First-principles data

We ran r²SCAN+U on ZnCrF6 (space group R-3, rhombohedral) and found that its E_VBM − E_VBM(opposite spin) is 1.01 eV and its energy of the other spin channel's band edge above the conduction band minimum is 1.57 eV.
When SrV2(P2O7)2 (space group P-1, triclinic) is calculated with r²SCAN+U, the E_VBM − E_VBM(opposite spin) is 1.96 eV and the energy of the other spin channel's band edge above the conduction band minimum is 1.25 eV.
We ran DFT (r2SCAN) on AgPdF6 (space group Cc, monoclinic) and found that its E_VBM − E_VBM(opposite spin) is 0.14 eV and its energy of the other spin channel's band edge above the conduction band minimum is 1.24 eV.
We ran r²SCAN+U on K2NaNpCl6 (space group P21/c, monoclinic) and found that its E_VBM − E_VBM(opposite spin) is 2.41 eV and its energy of the other spin channel's band edge above the conduction band minimum is 0.78 eV.
We ran r²SCAN+U on Ba2PdPuO6 (space group R-3, rhombohedral) and found that its E_VBM − E_VBM(opposite spin) is 0.92 eV and its energy of the other spin channel's band edge above the conduction band minimum is 0.25 eV.
When RbVF4 (space group C2/c, monoclinic) is calculated with r²SCAN+U, the E_VBM − E_VBM(opposite spin) is 3.58 eV and the energy of the other spin channel's band edge above the conduction band minimum is 1.22 eV.
We ran r²SCAN+U on CrV3(PO4)6 (space group R3, rhombohedral) and found that its E_VBM − E_VBM(opposite spin) is 0.75 eV and its energy of the other spin channel's band edge above the conduction band minimum is 0.08 eV.
We ran r²SCAN+U+rVV10 on Mn5(TeO3)4Cl2 (space group P21/c) and found that its E_VBM − E_VBM(opposite spin) is 0.32 eV and its energy of the other spin channel's band edge above the conduction band minimum is 0.01 eV.
When PuHBr4 (space group P-1, triclinic) is calculated with r²SCAN+rVV10, the E_VBM − E_VBM(opposite spin) is 1.71 eV and the energy of the other spin channel's band edge above the conduction band minimum is 1.69 eV.
When Cs2TlYbF6 (space group Fm-3m, cubic) is calculated with DFT (r2SCAN), the E_VBM − E_VBM(opposite spin) is 0.29 eV and the energy of the other spin channel's band edge above the conduction band minimum is 3.94 eV.
When Cs2KUBr6 (space group Fm-3m) is calculated with r²SCAN+U, the E_VBM − E_VBM(opposite spin) is 2.63 eV and the energy of the other spin channel's band edge above the conduction band minimum is 0.04 eV.
We ran r²SCAN+U on InAlCrF6 (space group C2, monoclinic) and found that its E_VBM − E_VBM(opposite spin) is 1.66 eV and its energy of the other spin channel's band edge above the conduction band minimum is 0.40 eV.
We ran DFT (r2SCAN) on SrAg2GaF8 (space group P2/m, monoclinic) and found that its E_VBM − E_VBM(opposite spin) is 0.27 eV and its energy of the other spin channel's band edge above the conduction band minimum is 2.94 eV.
We ran r²SCAN+rVV10 on Tl2Pu2TeSe6 (space group C2/m) and found that its E_VBM − E_VBM(opposite spin) is 0.59 eV and its energy of the other spin channel's band edge above the conduction band minimum is 0.26 eV.
We ran r²SCAN+U on PbV6O11 (space group Cc, monoclinic) and found that its E_VBM − E_VBM(opposite spin) is 0.07 eV and its energy of the other spin channel's band edge above the conduction band minimum is 0.73 eV.
We ran r²SCAN+rVV10 on Rb3Y2NpTe6 (space group C2/m, monoclinic) and found that its E_VBM − E_VBM(opposite spin) is 0.64 eV and its energy of the other spin channel's band edge above the conduction band minimum is 0.15 eV.